DFT results

With GGA-PBEsol, we obtain for Ru3Ni2Cu (P4mm, No. 99) a density of states within about 0.2 eV of the Fermi energy of 1.222 states/eV per atom. With DFT-LDA, we obtain for Mg7Li (P-6m2) a density of states within about 0.2 eV of the Fermi energy of 0.375 states/eV per atom. Calculations on BaRh3Al2 (P6/mmm, No. 191) (lattice parameters set to BaRh3Sn2 values) with r²SCAN (remark: doubtful: the k-mesh, or the interpolation on it, may be too coarse) yield a density of states within about 0.2 eV of the Fermi energy of 0.519 states/eV per atom. With HSE, we obtain for the (110) surface of Hf5Pd3 (P4/mmm, No. 123) (11.4 Å thick layer) a density of states within about 0.2 eV of the Fermi energy of 0.568 states/eV per atom. With MS2, we obtain for Hf3S4Te2 (P3m1) a density of states within about 0.2 eV of the Fermi energy of 0.242 states/eV per atom. With revTPSS, we obtain for Ba2Al4Si3Sn (P-4m2, No. 115) a density of states within about 0.2 eV of the Fermi energy of 0.366 states/eV per atom. Calculations on La2PtZn (Amm2) with HSE yield a density of states within about 0.2 eV of the Fermi energy of 0.728 states/eV per atom, an avg. Fermi velocity v_F of 3.157 10⁵ m/s, an arithmetic mean of the Voigt and Reuss shear moduli of 13.52 GPa, a Young's modulus (Voigt–Reuss–Hill average) of 37.20 GPa, a VRH Poisson's ratio of 0.376 and a longitudinal wave speed c_L in a polycrystal of 2.859 km s⁻¹. With GGA-PBEsol, we obtain for ScPt2Cd (I-4m2, No. 119) a density of states within about 0.2 eV of the Fermi energy of 0.344 states/eV per atom, an avg. Fermi velocity v_F of 5.622 10⁵ m/s, an arithmetic mean of the Voigt and Reuss shear moduli of 57.26 GPa, a Young's modulus (Voigt–Reuss–Hill average) of 153.9 GPa, a C11 of 221.8 GPa and a C12 of 159.1 GPa. With TM, we obtain for V2InO6 (C2/m, No. 12) (under biaxial strain of +2.25% in the (001) plane) a density of states within about 0.2 eV of the Fermi energy of 0.294 states/eV per atom, a spin polarisation in the vicinity of the Fermi level of 99.97 % and a largest single-site spin moment (m_max) of 0.520 μB. With r²SCAN, we obtain for Eu2Pd3 (Immm, No. 71) a density of states within about 0.2 eV of the Fermi energy of 3.399 states/eV per atom, a spin polarisation in the vicinity of the Fermi level of 92.45 %, an arithmetic mean of the Voigt and Reuss shear moduli of 24.78 GPa, a Young's modulus (Voigt–Reuss–Hill average) of 67.26 GPa, a largest single-site spin moment (m_max) of 6.829 μB and a VRH Poisson's ratio of 0.357. Calculations on Ta2HfC3 (Immm, No. 71) with GGA-PBEsol yield a density of states within about 0.2 eV of the Fermi energy of 0.276 states/eV per atom, an arithmetic mean of the Voigt and Reuss shear moduli of 222.8 GPa, a Young's modulus (Voigt–Reuss–Hill average) of 540.4 GPa, a polarization-averaged intraband plasma energy of 6.734 eV, a ρ_0λ averaged over transport directions of 9.210 10⁻¹⁶ Ω m² and a VRH Poisson's ratio of 0.213. Calculations on CoB2 (P63/mmc, No. 194) with OFR2 yield a density of states within about 0.2 eV of the Fermi energy of 0.408 states/eV per atom.